First-principles data

With DFT (PBEsol), we obtain for Rb2I2BrCl (Cm) (1 + 1 superlattice) a B<sub>0</sub> of 10 GPa.

Calculations on KGeH<sub>2</sub>F<sub>8</sub> (P-1) with DFT (r2SCAN) yield a convex hull distance ΔE<sub>hull</sub> of 64 meV/atom, a crystal binding energy relative to isolated atoms of 3.53 eV/atom and a density ρ of 2.76 g/cm³.

With r2SCAN shifted to the HSE06 gap with spin–orbit coupling, we obtain for PbBiF<sub>5</sub> (P1) a threshold energy for direct absorption of 1 per micrometer of 5.01 eV, a calculated blueshift of the absorption onset from the bandgap of 0.18 eV, a threshold energy for direct absorption of 10 per micrometer of 5.71 eV, an optical absorption coefficient for vertical transitions at a wavelength of 589 nm of 0.00 per μm and an ideal solar cell efficiency for a 0.5 μm thick absorber with direct absorption only of 0.0 %.

Calculations on V<sub>6</sub>FeGa (Pm-3) with DFT (r2SCAN) yield an unscreened intraband plasma energy of 3.10 eV, a position of the lowest plasmon resonance of 20.31 eV, a plasmonic figure of merit −ε′/ε″ at 633 nm of 0.32, an α<sub>s</sub> (opaque sample) of 33 %, a visible light transmittance of a 10 nm film of 16 % and a mean interband ε″ (800–2500 nm) of 72.

With DFT (r2SCAN), we obtain for HfNi<sub>4</sub>Ir (F-43m) a real part of the relative permittivity at 633 nm of -3.9 and an ε<sub>2</sub> at 633 nm of 24.

Calculations on Zr<sub>2</sub>Co<sub>5</sub>GaB<sub>2</sub> (P4/mbm) with DFT (r2SCAN) yield a Zr 4d orbital occupancy per atom of 3.1, an E<sub>F</sub>-referenced center of mass of the occupied Zr 4d partial DOS of -3.13 eV, a Co 3d orbital occupancy per atom of 7.9, an E<sub>F</sub>-referenced center of mass of the occupied Co 3d partial DOS of -2.22 eV, a Ga 4s orbital occupancy per atom of 1.2 and an E<sub>F</sub>-referenced center of mass of the occupied Ga 4s partial DOS of -7.37 eV.

Calculations on ruthenium diselenide (C2/m) with r2SCAN+rVV10 yield an interband transition threshold of 0.44 eV, an α<sub>s</sub> (opaque sample) of 54 %, a visible light transmittance of a 10 nm film of 22 %, a hyperbolic spectral bandwidth Δ(ħω) of 0.00 eV and a mean interband ε″ (800–2500 nm) of 12.

Calculations on MgAl<sub>2</sub>Se<sub>2</sub>S<sub>2</sub> (P-4) with DFT (PBEsol) yield a mean atomic volume of 23.3 Å3/atom.

Calculations on MnMoF<sub>6</sub> (R-3) with hybrid DFT (HSE06) yield a calculated electronic band gap of 2.27 eV.

Calculations on SrLa<sub>2</sub>Te<sub>4</sub> (I-42d) with r2SCAN and r2SCAN+rVV10 yield a refractive index for light polarized perpendicular to the c axis of 3.055 and a n<sub>c</sub> of 3.030.

With DFT (LDA), we obtain for potassium pentaselenide (C2/m) (at 1 GPa) a directional harmonic mean hole mass ⟨1/m<sub>h</sub>*⟩⁻¹ of 0.426 m_0.

Calculations on the ScAl<sub>2</sub>(11-20) surface (P6/mmm) (slab thickness = 11.1 Å) with DFT (LDA) (remark: doubtful) yield a DOS near E<sub>F</sub> (about ±0.2 eV) of 0.572 states/eV per atom.

Experimentally, BaMnO3 (β, hexagonal, P63/mmc) has a density of 6.07 g/cm³ (pycnometry). With DFT (r2SCAN), we obtain for 2H-barium manganite (P6<sub>3</sub>/mmc) a density ρ of 5.88 g/cm³, an energy above the convex hull of competing phases of -29 meV/atom and a crystal binding energy relative to isolated atoms of 5.38 eV/atom.

With DFT (r2SCAN), we obtain for the scheelite-type lutetium orthovanadate(001) surface (I4<sub>1</sub>/a) a surface formation energy of 0.86 J/m².

Calculations on the InNHBr(010) surface (Pmn2<sub>1</sub>) (against: water) with r2SCAN+rVV10 yield a surface ionisation potential from a semi-local functional of 6.77 eV and a surface EA (semi-local DFT) of 4.78 eV.

With DFT (r2SCAN), we obtain for Li13Cr3Mn2Si10HF10 (P4mm) a ΔE<sub>f</sub> of -1.71 eV/atom.

With DFT (r2SCAN), we obtain for IrZnIn (Imma) a DOS at E<sub>F</sub> with SOC of 0.30 per eV per atom.

Calculations on Ba<sub>3</sub>Zn<sub>3</sub>Ge<sub>2</sub> (Cmcm) with DFT (r2SCAN) yield a Zn–Ge nearest-neighbor distance of 2.55 angstrom, a Ba–Zn nearest-neighbor distance of 3.34 angstrom and a Ba–Ge nearest-neighbor distance of 3.41 angstrom.

With DFT (r2SCAN), we obtain for the (110) surface of Cu2ZnGeSe4 (I-4) (ending in CuZnSe2 over CuGeSe2, from the bulk band edges) a CBM depth below vacuum of 5.27 eV.

Calculations on ordered In<sub>0.75</sub>Ga<sub>0.25</sub>Se (R3m) with evGW0@r2SCAN yield a calculated electronic band gap of 1.33 eV.

With hybrid DFT (HSE06), we obtain for Ga (Cmcm) a lowest ω<sub>opt</sub>(Γ) (< 0 if imaginary) of 55.83 cm^-1.

With r2SCAN+rVV10 with HSE06 band edges, we obtain for a C atom occupying an As lattice site (CAs) in ordered In<sub>0.75</sub>Al<sub>0.25</sub>As (P-43m) (in the growth limit that most favours this defect) a formation energy E<sub>f</sub> of the defect with charge 0 for a Fermi level at the top of the valence band of 2.65 eV and a formation energy E<sub>f</sub> of the defect with charge -1 for a Fermi level at the top of the valence band of 2.70 eV.

Calculations on Rb<sub>3</sub>Pm<sub>2</sub>HoTe<sub>6</sub> (C2/m) with r2SCAN+rVV10 (remark: 4f levels left out) yield a calculated electronic band gap of 1.55 eV.

With r2SCAN with spin–orbit coupling, we obtain for electrons in Pb2MgWO6 (Fm-3m) a Seebeck coefficient at 900 K and a carrier concentration of 1e+18 cm⁻³ of -782 uV/K, a Seebeck coefficient at 900 K and a carrier concentration of 1e+19 cm⁻³ of -584 uV/K, a Seebeck coefficient at 900 K and a carrier concentration of 1e+20 cm⁻³ of -387 uV/K and a Seebeck coefficient at 900 K and a carrier concentration of 1e+21 cm⁻³ of -204 uV/K.